First-principles data

According to PBE0, a vacancy–hydrogen defect pair (V_O–H_i) in cubic indium sesquioxide (remark: the atom fills the vacancy) has a (3+/+) thermodynamic transition level above the valence band edge of 2.41 eV.
According to hybrid DFT (HSE06), a neutral arsenic antisite on the rhodium site (AsRh) (4-fold site) in Rh6MnSiAs3 (space group P-6m2) (33-atom cell) has an average DOS within approximately ±0.4 eV of the Fermi level of 0.345 states/eV per atom, a spin polarisation near the Fermi level of -3.19 %, a net magnetic moment of the simulation cell (spin only) of 14.56 μ_B and a maximum spin magnetic moment on a single atom of 4.624 μ_B.
At the DFT (PBEsol) level, Al3NAs2 (space group P3m1) shows a lowest optical phonon frequency at Γ (imaginary shown as negative) of 59.64 1/cm.
At the DFT (r2SCAN) level, NpO(AsO4) (space group C2/c) shows an absolute value of the spin moment μ_S at the Np site (SOC included) of 1.70 μ_B.
According to DFT (r2SCAN), CaAgSn (space group P-6m2) has a plasma energy of 4.70 eV, a r.m.s. Fermi speed of 10.0 ×10⁵ m/s, a figure of merit ρ_0λ of 23.7 ×10⁻¹⁶ Ω m², an ω_p,min of 3.14 eV, a largest principal value of ω_p of 6.83 eV and a resistivity–mean free path product along the best axis of 12.0 ×10⁻¹⁶ Ω m².
According to r²SCAN shifted to the HSE06 gap, pectolite (NaCa2Si3O9H) has a refractive index in the long-wavelength limit of 1.60, an electronic dielectric constant of 2.57, a real part of the complex refractive index at 589 nm of 1.61, an optical birefringence (λ → ∞) of 0.024, an optical birefringence at 589 nm of 0.025 and an Abbe's number of 73. Experimentally, it has a size of the birefringence of 0.035 (pectolite, at 589 nm, gamma minus alpha).
According to DFT (r2SCAN), Co4LiAs12 (space group Im-3) has a volume per atom of 16.5 Å^3/atom.
According to DFT (r2SCAN), the (010) surface of CuPm (space group Cmcm) has a γ_surf of 0.87 J m⁻².
At the DFT (r2SCAN) level, CuBiCl4 (space group P21/c) shows a density ρ of 4.13 g/cm3, an energy relative to competing phases of 22 meV atom⁻¹ and a cohesive energy E_c of 2.84 eV/atom.
At the r²SCAN+rVV10 level, C10H20I2Si2 (space group P-1) shows an E_hull of 131 meV atom⁻¹, a cohesive energy E_c of 4.13 eV/atom, a density ρ of 1.90 g/cm3 and an energy of formation including the spin-orbit interaction of -0.115 eV/atom.
According to r²SCAN+rVV10, the (100) surface of ZnCd2Se2S (space group Cmc21) (outermost layer CdSe, subsurface ZnS, from the bulk band edges) has a conduction band minimum below the vacuum level of 4.56 eV.
At the r²SCAN+U shifted to the HSE06 gap level, Tl2FeP2O6 (space group C2/m) shows a refractive index in the long-wavelength limit of 2.04, an electronic dielectric constant of 4.16, a real part of the complex refractive index at 589 nm of 2.09, an optical birefringence (λ → ∞) of 0.023, an optical birefringence at 589 nm of 0.020 and an Abbe's number of 27.
According to hybrid DFT (HSE06), Na2SiSe3 (space group Cmc21) (+1% biaxial strain in the (001) plane) has a volume per atom of 28.3 Å^3/atom.
According to r²SCAN+rVV10, NiSr3 (space group Cmcm) (remark: metallic, and in good metals electrons carry most of the heat) has a bulk/shear modulus ratio of 2.01, a longitudinal speed of sound of 2.95 km s⁻¹, a transverse acoustic velocity of 1.61 km s⁻¹, a v_m of 1.80 km s⁻¹, a Debye characteristic temperature of 160 K and a κ_ph,min of 0.31 W/(m·K).
According to r²SCAN+rVV10 shifted to the HSE06 gap, C13H10BrN3O2 (space group P-1) has a refractive index in the long-wavelength limit of 1.88, an electronic dielectric constant of 3.52, a real part of the complex refractive index at 589 nm of 1.96, an optical birefringence (λ → ∞) of 0.620, an optical birefringence at 589 nm of 0.746 and an Abbe's number of 13.
At the DFT (r2SCAN) level, Ba2InGa2 (space group C2/c) shows a Ba 5d projected DOS at the Fermi level (states/eV per Ba atom) of 0.60, an In 5s projected DOS at the Fermi level (states/eV per In atom) of 0.055, an In 5p projected DOS at the Fermi level (states/eV per In atom) of 0.42, a Ga 4s projected DOS at the Fermi level (states/eV per Ga atom) of 0.050 and a Ga 4p projected DOS at the Fermi level (states/eV per Ga atom) of 0.55.
According to DFT (r2SCAN), AlGaMgSe4 (space group I-4) (remark: signs depend on the cell's orientation) has a second-harmonic generation coefficient d14 of 16.0 pm/V and a second-harmonic generation coefficient d31 of -5.19 pm/V.
At the DFT (r2SCAN) level, AlCsSe2 (space group C2/c) (on the lattice of CsGaSe2) shows a bulk modulus B_0 of 14 GPa.
According to r²SCAN+rVV10, BiYLaAs (space group R3m) has a V_zz at the La nucleus of 0.84 ×10²¹ V/m², a lanthanum electric field gradient (EFG) asymmetry parameter of 0.00, an absolute value of eQV_zz/h at the lanthanum nucleus of 4.16 MHz, a highest-frequency La NQR line of 0.892 MHz, a V_zz at the Y nucleus of -0.03 ×10²¹ V/m² and a V_zz at the Bi nucleus of -0.73 ×10²¹ V/m².
At the RPA@PBEsol level, NiV (space group P4/nmm) (remark: doubtful: it includes the strain energy of another functional's geometry) shows an E_form of -0.18 eV/atom.
At the rVV10 level, fluorite-type strontium dichloride (space group Fm-3m) (-2.4% uniaxial strain along [110], other dimensions held) shows a lowest optical phonon frequency at Γ (imaginary shown as negative) of 147.7 1/cm.
According to DFT (r2SCAN), Al2ZnLaSi (space group I4mm) has an elastic shear modulus of 43.4 GPa, an E-modulus of 111 GPa, a transverse contraction ratio of 0.28, a density ρ of 4.90 g/cm3, a bulk modulus under hydrostatic loading of 84.6 GPa and an elastic anisotropy index Aᵁ of 0.64.
At the HSE06+D3 level, ZrHfS2Se2 (space group Cm) (+2% uniaxial strain along [010]) shows a unit-cell edge length a of 13.82 Å, a lattice constant b of 3.772 Å, a lattice constant c of 6.374 Å, a density ρ of 5.513 g/cm3, a mean distance to the closest neighbouring atom of 2.579 Å and a minimum first-shell distance around S of 2.523 Å.
According to DFT (r2SCAN), Ga3AuRu2 (space group P4/mmm) has an elastic shear modulus of 55.8 GPa, an E-modulus of 152 GPa, a transverse contraction ratio of 0.36, a density ρ of 11.7 g/cm3, a bulk modulus under hydrostatic loading of 179 GPa and an elastic anisotropy index Aᵁ of 0.56.